GGA-PBEsol predicts that AlTe (Fm-3m, cubic) has a cell volume V (8 atoms) of 194.3 Å³ and a volume per atom of 24.28 Å³.

GFN1-xTB (tight binding) predicts that rhombohedral Bi2Se3 has a cell volume V (hexagonal axes, Z = 3) of 385.2 Å³.

r²SCAN predicts that Na2GeOS2 (Cmc21, orthorhombic) has a cell volume V (24 atoms) of 499.7 Å³ and a volume per atom of 20.82 Å³.

PET-OMAD-S (machine-learned potential) predicts that TaTi2Zr3N6 (C2/m, monoclinic) has a cell volume V of 257.4 Å³ and a number of atoms in the cell of 24.

GGA-PBEsol predicts that CrCl2 (Pnn2, orthorhombic) has a cell volume V of 129.0 Å³ and a number of formula units Z of 2.

r²SCAN predicts that V3Cd3RbO11 (P21/c, monoclinic) has a cell volume V of 1025 Å³ and a number of formula units Z of 4.

Stillinger-Weber (force field) gives Hg2SSe (R3m, rhombohedral) a cell volume V (hexagonal axes, 12 atoms) of 318.8 Å³.

r²SCAN+U predicts that Co2B2O5 (P-1, triclinic) has a cell volume V of 175.3 Å³ and a number of atoms in the cell of 18.

r²SCAN gives Cd2SeS (R3m, rhombohedral) a cell volume V (hexagonal axes, 12 atoms) of 324.8 Å³ and a volume per atom of 27.07 Å³.

GGA-PBE predicts that Sr2ZnSn2OS6 (P-421m) has a cell volume V of 613.0 Å³, a number of atoms in the cell of 24 and a volume per atom of 25.54 Å³.

EAM (force field) gives Cu9Au2Al (P-3m1, trigonal) a cell volume V of 158.7 Å³ and a number of atoms in the cell of 12.

B3LYP gives Cd4P2I3 (Pbca, orthorhombic) a cell volume V (72 atoms) of 2277 Å³ and a volume per atom of 31.63 Å³.

r²SCAN+rVV10 predicts that tetragonal perovskite SnTiO3 has a cell volume V (5 atoms) of 64.60 Å³.

HSE06+D3(BJ) gives GaIn5Se6 (Cm, monoclinic) a cell volume V of 649.0 Å³ and a number of formula units Z of 2.

r²SCAN predicts that CoWThSi2 (Cccm, orthorhombic) has a cell volume V of 344.2 Å³, a number of formula units Z of 4 and a volume per atom of 17.21 Å³.

GGA-PBE gives rock-salt GeS (Fm-3m) a cell volume V of 159.5 Å³, a number of formula units Z of 4 and a volume per atom of 19.93 Å³.

GGA-PBE gives Ba2OI2 (Ibam, orthorhombic) a cell volume V of 756.6 Å³ and a number of atoms in the cell of 20.

r²SCAN gives BiZnCaSrAs (Cmc21, orthorhombic) a cell volume V (20 atoms) of 568.2 Å³ and a volume per atom of 28.41 Å³.

r²SCAN gives Ga2Pt3Y (P6mm, hexagonal) a cell volume V (6 atoms) of 106.3 Å³.

r²SCAN gives pseudobrookite-type TiSc2O5 a cell volume V (Z = 4) of 399.7 Å³.

r²SCAN gives Ca2CsBr5 (I4/mcm, tetragonal) a cell volume V (Z = 4) of 1053 Å³.

r²SCAN predicts that RhLaP (P63/mmc, hexagonal) has a cell volume V (6 atoms) of 123.8 Å³ and a volume per atom of 20.63 Å³.

MACE-MPA-0 (machine-learned potential) predicts that Al3Ag (Cmmm, orthorhombic) has a cell volume V of 133.5 Å³ and a number of formula units Z of 2.

r²SCAN gives Sr3GeO (Imma) a cell volume V of 516.6 Å³ and a number of formula units Z of 4.

SCAN gives NiZnP (P4/nmm, tetragonal) a cell volume V (6 atoms) of 77.19 Å³ and a volume per atom of 12.87 Å³.

GGA-PBE predicts that O3-type NaCrS2 (R-3m) has a cell volume V (hexagonal axes, 12 atoms) of 216.9 Å³ and a volume per atom of 18.08 Å³.

r²SCAN gives Sc2MgSe4 spinel a cell volume V of 1396 Å³ and a number of formula units Z of 8.

PET-OMAD-S (machine-learned potential) predicts that Tl2SrAs2 (C2/m, monoclinic) has a cell volume V (10 atoms) of 294.3 Å³.

PET-OMat-S (machine-learned potential) predicts that ZnTh2 (I4/mcm, tetragonal) has a cell volume V (12 atoms) of 325.9 Å³ and a volume per atom of 27.16 Å³.

r²SCAN gives WTa2B2C2 (P63/mmc, hexagonal) a cell volume V (14 atoms) of 149.7 Å³ and a volume per atom of 10.69 Å³.

AM05 predicts that AgBiO2 (C2/m) has a cell volume V (Z = 4) of 296.1 Å³.

GGA-PBEsol predicts that NiRb2F6 (Fm-3m, cubic) has a cell volume V (36 atoms) of 591.5 Å³.